Task: estimate the r²SCAN result for Mg2Ag5Al5 (Pmmm, #47).
Answer: colour CIELAB (L*) 86, colour CIELAB (a*) 0.00, colour CIELAB (b*) -1 and colour CIELAB (C*) 2

Q: What does r2SCAN+rVV10 give for AsTe (P-1, #2)?
A: The colour CIELAB (L*) is 70, the colour CIELAB (a*) is 3, the colour CIELAB (b*) is -2 and the colour CIELAB (C*) is 4.

Q: What does r²SCAN give for SrCaZnGa (Amm2, #38)?
A: The colour CIELAB (L*) is 78, the colour CIELAB (a*) is 9, the colour CIELAB (b*) is 1 and the colour CIELAB (C*) is 9.

Q: What does r²SCAN give for Ca2Ir3ZnAl4 (P-4m2)?
A: The colour CIELAB (L*) is 82, the colour CIELAB (a*) is 4, the colour CIELAB (b*) is 5 and the colour CIELAB (C*) is 6.

Task: estimate the r2SCAN+rVV10 result for La2YBi3 (P-3m1).
Answer: colour CIELAB (L*) 69, colour CIELAB (a*) 0.00, colour CIELAB (b*) -1 and colour CIELAB (C*) 1

Task: estimate the r²SCAN result for La3Ag4Ga2 (C2/m).
Answer: colour CIELAB (L*) 81, colour CIELAB (a*) -1, colour CIELAB (b*) 11 and colour CIELAB (C*) 11

Task: estimate the r²SCAN result for Pd15AuIn4 (P4/mmm, #123).
Answer: colour CIELAB (L*) 83, colour CIELAB (a*) -4, colour CIELAB (b*) 5 and colour CIELAB (C*) 7

Task: estimate the r²SCAN result for Ba2SrAg3O6 (P4/mmm, #123).
Answer: colour CIELAB (L*) 42, colour CIELAB (a*) 11, colour CIELAB (b*) 0.00 and colour CIELAB (C*) 11

Task: estimate the r²SCAN result for BaPt2CuZn4 (R-3m, #166).
Answer: colour CIELAB (L*) 86, colour CIELAB (a*) 0.00, colour CIELAB (b*) 10 and colour CIELAB (C*) 10

Task: estimate the r²SCAN result for Y2Ni4Zn5 (Fmmm).
Answer: colour CIELAB (L*) 77, colour CIELAB (a*) 4, colour CIELAB (b*) -2 and colour CIELAB (C*) 4

Q: What does r²SCAN give for Mo3PtGaN (P213, #198)?
A: The colour CIELAB (L*) is 81, the colour CIELAB (a*) is 0.00, the colour CIELAB (b*) is 4 and the colour CIELAB (C*) is 4.

Q: What does r²SCAN give for TiTa2Si (Cmcm, #63)?
A: The colour CIELAB (L*) is 79, the colour CIELAB (a*) is -1, the colour CIELAB (b*) is 3 and the colour CIELAB (C*) is 3.